compound  space group  theory  vibrational entropy at 50 K [J/(mol K)]  vibrational entropy at 100 K [J/(mol K)]  vibrational entropy at 200 K [J/(mol K)]  vibrational entropy at 298 K [J/(mol K)]  vibrational entropy at 600 K [J/(mol K)]  vibrational entropy at 1000 K [J/(mol K)]
CuPdO2  Pmna  r²SCAN  5.2  20.4  52.4  80.0  140.4  188.8
Cu3Cr8SnS16  R3m  r²SCAN  42  174  470  703  1162  1509
La2YAgS5  Cmc2_1  r²SCAN  42.3  113.4  230.4  311.4  462.6  576.0
MgB2C2  Pnnm  r²SCAN  1.0  5.5  23.5  43.5  100.5  155.5
FeZr6Cl14  Cmce  r2SCAN+rVV10  74  220  481  668  1016  1281
KYGeS4  P21  r2SCAN+rVV10  25.2  75.6  161.0  221.2  337.4  424.9
CsTmCoS3  Cmcm  r2SCAN+rVV10  31.2  78.6  154.8  208.2  308.4  384.0
Zr5GaSn3  P6_3/mcm  r²SCAN  29.7  107.1  232.2  315.9  468.9  582.3
MgAs2O6  P-31m  r²SCAN  3.6  19.8  68.4  119.7  244.8  351.9
Ca3Ga2N4  C2/c  r²SCAN  9.0  40.5  117.0  182.7  321.3  432.0
LaBiIn2Te4  P2/m  r2SCAN+rVV10  104.0  216.0  346.4  424.8  563.2  664.8
Ba2InSbO  P2_1/m  r2SCAN+rVV10  38.0  91.5  163.0  209.0  294.0  357.0
CuZr2S4  Fd-3m  r²SCAN  17.5  60.9  142.8  203.0  318.5  406.0
Na3PtH4  Cmcm  r²SCAN  25.6  70.4  139.2  188.0  290.4  377.6
CrVAsO6  P4_2nm  r2SCAN+U  2.7  16.2  66.6  119.7  246.6  354.6
Ba2CdB6O12  R-3  r²SCAN  36  116  256  370  630  865
Ba3InS4Cl  I4/mcm  r2SCAN+rVV10  54.9  142.2  267.3  350.1  502.2  615.6
FeScIrO6  P-31c  r2SCAN+U  7.2  33.3  98.1  158.4  292.5  401.4
NaSnP  P6_3mc  r2SCAN+rVV10  15.0  40.5  80.4  107.4  157.8  195.6
KBa3NbO6  R-3c  r²SCAN  32  96  211  299  475  613
barium iridate (BaIrO3)  C2/c  r²SCAN  14.5  43.0  93.0  131.5  210.0  271.5
barium trisulfide (BaS3)  P2_12_12  r2SCAN+rVV10  20.8  55.6  107.2  142.4  208.8  258.8
Ti2Sn3O10  Cmm2  r²SCAN  12  54  160  258  480  662
OsAl2  I4/mmm  r²SCAN  3.3  15.3  44.4  68.1  116.1  153.3